{"formula": "MnO5PdSr2", "sg": "P4/mmm, tetragonal", "xc": "DFT (r2SCAN)", "total magnetic moment per formula unit [μB]": 0.00}
{"formula": "AsCa2", "sg": "Cmcm, orthorhombic", "xc": "r2SCAN+rVV10", "magnetic moment [μB/formula unit]": 0.00}
{"formula": "Bi2O7TiZr", "sg": "P41, tetragonal", "xc": "HSEsol", "total magnetic moment [μB/formula unit]": 0.00}
{"formula": "CaY2HfSe6", "sg": "C2", "xc": "DFT (r2SCAN)", "net magnetic moment per f.u. [Bohr magnetons]": 0.00}
{"formula": "MnInO2(BO3)", "sg": "P4bm", "xc": "r2SCAN+U", "remark": "the magnetic order is undecided", "total spin moment per formula unit [μB]": 3.00}
{"formula": "AgBi5S8", "sg": "C2/m", "xc": "DFT (r2SCAN)", "net magnetic moment per f.u. [Bohr magnetons]": 0.00}
{"formula": "BiCl6TlV", "sg": "P-31c, trigonal", "xc": "r2SCAN+U+rVV10", "magnetic moment [μB/formula unit]": 0.00}
{"formula": "F9MnTi2", "sg": "P-3m1, trigonal", "xc": "HSE12", "magnetic moment [μB/formula unit]": 6.0}